Computed values

formula	symmetry	system	functional	remark	result
Na2Se2	P63/mmc	-	r²SCAN+rVV10	-	highest mode slope 2.9 cm-1/GPa; highest mode Gruneisen parameter 0.31; least Gruneisen parameter of modes from 50 cm-1 0.27; bulk modulus 26 GPa
WLi2O4-I	-	-	r2SCAN	-	cohesive energy 5.62 eV per atom
YAu2Ge (yttrium gold germanide)	Cmcm	-	r2SCAN	-	electrons per atom (filled shells, Y 4d) 2.1; band centre from the Fermi level (filled shells, Y 4d) -2.93 eV; electrons per atom (filled shells, Au 5d) 9.6; band centre from the Fermi level (filled shells, Au 5d) -5.00 eV; electrons per atom (filled shells, Ge 4s) 1.5; band centre from the Fermi level (filled shells, Ge 4s) -8.87 eV
Y2Ni2O7	Fd-3m	at 600 K	r²SCAN+U	-	lattice thermal conductivity 5.0 W/(m K); isotopically pure lattice thermal conductivity 5.0 W/(m K); lattice thermal conductivity in 100 nm grains 3.7 W/(m K); lattice thermal diffusivity 1.4 mm²/s; isochoric heat capacity 3.55 MJ/(m³ K); heat capacity weighted anharmonic linewidth percent of frequency 3.2
Sc3TiO6 (scandium titanium oxide)	P-1	-	r²SCAN+U	-	energy above hull 4 meV/atom; density 3.96 g/cm³
Na2PtSe2 (sodium platinum selenide)	Cmc2_1	Fe substitutional on Pt (FePt), defect formation energy minimized over growth conditions	r²SCAN with HSE06 band edges	-	formation energy with Fermi level at valence band top (charge +1) 0.33 eV; formation energy with Fermi level at valence band top (charge 0) 0.82 eV
ZnBeSi2As4	I-4	Zn-site vacancy (VZn)	r²SCAN with HSE06 band edges	further charges may be stable	emission width at 300 K (electron capture at charge +2) 0.25 eV
MnRh4Ga5 intermetallic	P4/mmm	-	r2SCAN	-	mean Bader charge (Mn) 0.30 e; mean Bader charge (Rh) -0.68 e; mean Bader charge (Ga) 0.48 e
Ge2BrCl3	C2/m	-	r²SCAN+rVV10	-	electron mass (along b) 0.32 m_e; electron mass (at 9° from [101]) 0.54 m_e; electron mass (at 13° from [10−1]) 2.0 m_e
Ti6Sn2Sb	P-62m	-	r2SCAN	-	elastic constant (C11) 181 GPa; elastic constant (C12) 102 GPa; elastic constant (C13) 93.9 GPa; elastic constant (C33) 138 GPa; elastic constant (C44) 58.3 GPa
Ba2MnS3 (barium manganese sulfide)	Cmcm	-	r²SCAN+rVV10	-	mean Bader charge (Ba) 1.47 e; mean Bader charge (Mn) 1.09 e; mean Bader charge (S) -1.34 e
NbWMo2 intermetallic	F-43m	-	r2SCAN	-	absorption of a small sphere in water (400 to 700 nm) 10 μm²/μm³; absorption of a small sphere in water (700 to 1350 nm) 3.7 μm²/μm³
Mg0.7Ti0.3O1.3/GaN insulator-semiconductor interface	-	-	dielectric-dependent PBE0	a learned potential made the glass	calculated insulator gap 5.849 eV
Mn(SH)Br	Pmn21	-	r²SCAN+rVV10	-	energy of formation -0.8 eV/atom
Ni7Al intermetallic	Fm-3m	-	r2SCAN	-	absorption of a small sphere in water (400 to 700 nm) 16 μm²/μm³; absorption of a small sphere in water (700 to 1350 nm) 3.6 μm²/μm³
SrPdPuS3 (strontium palladium plutonium sulfide)	P2_1/m	-	r2SCAN	-	volume 23 Å³/atom
AlCm3S6	Cmc2_1	-	r2SCAN	-	mean Bader basin volume (Al) 5.3 Å³; mean Bader basin volume (Cm) 19.7 Å³; mean Bader basin volume (S) 29.3 Å³
SiOCl2	P-1	-	r²SCAN+rVV10	-	electron density of states mass 0.54 m_e; effective density of conduction states at 300 K 1e+19 per cm³; distance to the next conduction band 0.63 eV; hole mass 5.5 m_e; hole density of states mass 8.1 m_e; effective density of valence states at 300 K 5.8e+20 per cm³
Y3Zn4Al7 intermetallic	C2/m	-	r2SCAN	-	shear modulus 59.1 GPa; Young's modulus 144 GPa; Poisson ratio 0.22; density 4.63 g/cm³; hydrostatic bulk modulus 85.5 GPa; universal anisotropy index 0.21
Rb2Mg3Br8 (rubidium magnesium bromide)	C2/m	-	r²SCAN+rVV10	-	energy of formation -1.8 eV/atom
Ag4Au4In intermetallic	I4/mmm	-	r2SCAN	-	volume 18 Å³/atom
InRuO4	P2/c	-	r2SCAN	-	largest atomic moment 1.40 μB; magnetisation 0.00 T; lead of parallel spins over the best other order -82 meV per magnetic atom
Ho3In5 intermetallic	Cmcm	-	r2SCAN	-	absorption of a small sphere in water (400 to 700 nm) 16 μm²/μm³; absorption of a small sphere in water (700 to 1350 nm) 5.3 μm²/μm³
α-GeTe	-	interstitial N atom (N_i), defect formation energy minimized over growth conditions	r²SCAN+rVV10 with HSE06 band edges	-	formation energy with Fermi level in mid gap 2.66 eV